Simulation summary

Compound; Space group; Theory; Result; measured
C3HS5Cl; P1; r2SCAN; "D_calc 1.96 g/cm³; energy relative to competing phases 249 meV/atom; atomisation energy per atom 3.99 eV/atom"; -
ZrYN2; R-3m, #166; r2SCAN; "D_calc 6.57 g/cm³; energy relative to competing phases -11 meV/atom; atomisation energy per atom 6.82 eV/atom; DOS at the Fermi level 0.23 per eV per atom"; -
C15 Ru2Th; -; PBE; "D_calc 12.79 g/cm³; energy relative to competing phases 47 meV/atom; atomisation energy per atom 6.89 eV/atom; DOS at the Fermi level 1.42 per eV per atom"; -
MnKO2; Pmc21, #26; r2SCAN; "D_calc 3.73 g/cm³; energy relative to competing phases 24 meV/atom; atomisation energy per atom 4.42 eV/atom"; -
MoAlCl6; P2/c, #13; r2SCAN+rVV10; "D_calc 3.07 g/cm³; energy relative to competing phases 2 meV/atom; atomisation energy per atom 3.76 eV/atom"; -
HgAgSI; P2221, #17; r2SCAN; "D_calc 6.43 g/cm³; energy relative to competing phases 45 meV/atom; atomisation energy per atom 2.13 eV/atom"; HgAgSI (high-temperature orthorhombic): density 6.7 g/cm³ (X-ray density)
Ru3MnSr2Ge4; C2, #5; PBE; "D_calc 6.60 g/cm³; energy relative to competing phases 62 meV/atom; atomisation energy per atom 4.61 eV/atom; DOS at the Fermi level 0.69 per eV per atom"; -
NiHf5TmGe2; Amm2, #38; r2SCAN; "D_calc 11.92 g/cm³; energy relative to competing phases 81 meV/atom; DOS at the Fermi level 0.85 per eV per atom"; -
AlMgTe2Br; P3m1, #156; r2SCAN+rVV10; "D_calc 4.31 g/cm³; energy relative to competing phases 51 meV/atom; atomisation energy per atom 3.35 eV/atom"; -
Ta2Ca3Na2O9; R32, #155; r2SCAN; "D_calc 4.98 g/cm³; energy relative to competing phases 98 meV/atom; atomisation energy per atom 6.09 eV/atom"; -
GaZnNd2; Fm-3m, #225; r2SCAN; "D_calc 7.02 g/cm³; DOS at the Fermi level 0.811 per eV per atom"; -
CsNaMn2As2; P4/nmm; r2SCAN+rVV10; "D_calc 4.75 g/cm³; energy relative to competing phases 8 meV/atom; atomisation energy per atom 3.16 eV/atom"; -
P2H4O2F2; Cmme, #67; r2SCAN+rVV10; "D_calc 2.19 g/cm³; atomisation energy per atom 3.73 eV/atom"; -
Re2TaB6; R-3m, #166; r2SCAN; "D_calc 12.27 g/cm³; atomisation energy per atom 7.20 eV/atom; DOS at the Fermi level 0.19 per eV per atom"; -
rock-salt mercury telluride; -; PBE; "D_calc 9.41 g/cm³; energy relative to competing phases 154 meV/atom; atomisation energy per atom 1.31 eV/atom; DOS at the Fermi level 0.67 per eV per atom"; HgTe (F-43m): density 8.2 g/cm³ (300 K), cohesive energy 71.7 kcal/mol
PdFe3N; Pm-3m, #221; r2SCAN; "D_calc 8.41 g/cm³; energy relative to competing phases -34 meV/atom; atomisation energy per atom 4.73 eV/atom; DOS at the Fermi level 0.66 per eV per atom"; -